DFT results

Ba-Ru compound Ba2Ru (No. 225) | r²SCAN+rVV10 | density 6.24 g/cm3 | decomposition energy (negative if stable) 434 meV atom⁻¹ | E_coh 3.28 eV per atom | density of states at the Fermi level 0.32 per eV per atom
GaSbF8 (C2/m) | r²SCAN | density 4.31 g/cm3 | decomposition energy (negative if stable) 75 meV atom⁻¹ | E_coh 3.77 eV per atom
La2SeF4 (No. 166) | r²SCAN+rVV10 | density 6.18 g/cm3 | decomposition energy (negative if stable) -18 meV atom⁻¹ | E_coh 6.17 eV per atom
Re2GdSiC (No. 63) | r²SCAN | density 12.10 g/cm3 | decomposition energy (negative if stable) -35 meV atom⁻¹ | E_coh 6.79 eV per atom | density of states at the Fermi level 0.44 per eV per atom
Rb2KCuSe2 (rubidium potassium copper selenide) (No. 160) | PBEsol | density 3.48 g/cm3
CaCoC (P42/mmc) | r²SCAN | density 3.77 g/cm3 | decomposition energy (negative if stable) 232 meV atom⁻¹ | E_coh 4.73 eV per atom | density of states at the Fermi level 0.03 per eV per atom
NaPt2S3 (sodium platinum sulfide) (No. 166) | r²SCAN+rVV10 | density 7.02 g/cm3 | E_coh 4.47 eV per atom
Hg3Mn2Se5 (mercury manganese selenide) (No. 119) | r²SCAN+rVV10 | density 6.77 g/cm3 | E_coh 2.76 eV per atom
Hf-Zr-Rh compound HfZr2Rh (No. 121) | r²SCAN | density 9.43 g/cm3 | decomposition energy (negative if stable) 37 meV atom⁻¹ | E_coh 6.23 eV per atom | density of states at the Fermi level 1.09 per eV per atom
Fe3CoP8 (P2/m) | r²SCAN | density 5.19 g/cm3 | decomposition energy (negative if stable) 19 meV atom⁻¹ | E_coh 4.26 eV per atom | density of states at the Fermi level 0.19 per eV per atom
Dy-Tl compound Dy4Tl3 (No. 148) | PBE | density 10.71 g/cm3 | decomposition energy (negative if stable) 46 meV atom⁻¹ | density of states at the Fermi level 0.98 per eV per atom
LiGe2N3 (No. 9) | r²SCAN | density 4.92 g/cm3 | decomposition energy (negative if stable) 24 meV atom⁻¹ | E_coh 4.38 eV per atom
Ti3Fe2Os2Si (R-3m) | r²SCAN | density 10.52 g/cm3 | decomposition energy (negative if stable) 90 meV atom⁻¹ | E_coh 6.11 eV per atom
NaGd2F7 (sodium gadolinium fluoride) (No. 5) | PBE | density 5.71 g/cm3 | decomposition energy (negative if stable) 43 meV atom⁻¹ | E_coh 5.41 eV per atom
Cs2PtP2 (Cmcm) | r²SCAN | density 5.37 g/cm3 | decomposition energy (negative if stable) -23 meV atom⁻¹ | E_coh 3.45 eV per atom
NaBaP (sodium barium phosphide) (No. 189) | PBE | density 3.69 g/cm3 | decomposition energy (negative if stable) -76 meV atom⁻¹ | E_coh 2.96 eV per atom
NaH (sodium hydride) (No. 225) | PBE | density 1.41 g/cm3 | decomposition energy (negative if stable) -196 meV atom⁻¹ | E_coh 1.87 eV per atom; vs expt.: density 1.36 g/cm³ (298 K), cohesive energy 91.7 kcal/mol
TlCuZrSe3 (thallium copper zirconium selenide) (No. 63) | PBE | density 6.71 g/cm3 | decomposition energy (negative if stable) -14 meV atom⁻¹ | E_coh 4.15 eV per atom
EuFe2As2 (I4/mmm) | r²SCAN | density 7.19 g/cm3 | E_coh 4.10 eV per atom | density of states at the Fermi level 0.228 per eV per atom
NOBrF6 (No. 146) | r²SCAN+D4 | density 2.83 g/cm3 | decomposition energy (negative if stable) 12 meV atom⁻¹
Sc-Hf-Rh compound ScHfRh2 (No. 225) | r²SCAN | density 10.54 g/cm3 | E_coh 6.31 eV per atom | density of states at the Fermi level 0.78 per eV per atom
LuMnB2 (Pnma) | r²SCAN | density 9.06 g/cm3 | decomposition energy (negative if stable) 51 meV atom⁻¹ | density of states at the Fermi level 0.28 per eV per atom
Cu5Ti2I13 (copper titanium iodide) (No. 1) | r²SCAN+rVV10 | density 5.57 g/cm3 | E_coh 2.96 eV per atom
Ce-Sc-Cu-Zn compound Ce3Sc4CuZn2 (No. 123) | PBE | density 6.13 g/cm3 | decomposition energy (negative if stable) 25 meV atom⁻¹ | E_coh 3.72 eV per atom | density of states at the Fermi level 1.23 per eV per atom